Simulation summary

r²SCAN gives InZr3N2 (space group P63/mmc) a shear elastic modulus of 103 GPa, an E of 258 GPa, a negative ratio of transverse to axial strain of 0.25, a density of 7.39 g/cc, a bulk modulus (K) of 169 GPa and a universal anisotropy factor AU of 0.08.